PBEsol+DMFT gives WPdPt intermetallic in Cmcm (+3.6% isotropic strain within the (100) plane) an electronic heat capacity coefficient γ of 4.821 mJ/(mol K²).
PBEsol+DMFT predicts that vanadium germanide (VGe2) in I4/mmm has an electronic heat capacity coefficient γ of 3.633 mJ/(mol K²).
PBEsol+DMFT predicts that the (101) surface of CoPt in I41/amd (10.0 Å film) has an electronic heat capacity coefficient γ of 47.14 mJ/(mol K²).
PBEsol+DMFT gives nickel cobalt gold selenide (Ni2CoAuSe8) in C2/m an electronic heat capacity coefficient γ of 14.62 mJ/(mol K²).
PBEsol+DMFT predicts that Ti6Bi2P in P-62m has an electronic heat capacity coefficient γ of 30.114 mJ/(mol K²).
PBEsol+DMFT gives GdPd2In in Fm-3m an electronic heat capacity coefficient γ of 5.796 mJ/(mol K²).
PBEsol+DMFT gives Fe5B2Pb in I4/mcm an electronic heat capacity coefficient γ of 119.12 mJ/(mol K²).
PBEsol+DMFT gives Ni2In3 intermetallic in P-3m1 (-1% isotropic strain within the (11-20) plane) an electronic heat capacity coefficient γ of 4.940 mJ/(mol K²).
PBEsol+DMFT predicts that Ni6SiAs in P4/mmm has an electronic heat capacity coefficient γ of 11.072 mJ/(mol K²).
PBEsol+DMFT predicts that MnP-type PdSi (4.5 GPa) has an electronic heat capacity coefficient γ of 1.108 mJ/(mol K²).
PBEsol+DMFT gives CoPt2Pd intermetallic in P4/mmm an electronic heat capacity coefficient γ of 45.20 mJ/(mol K²).
PBEsol+DMFT predicts that CoNi2 intermetallic in C2/m (ε = -3% along [010], all other strain components zero) has an electronic heat capacity coefficient γ of 52.20 mJ/(mol K²).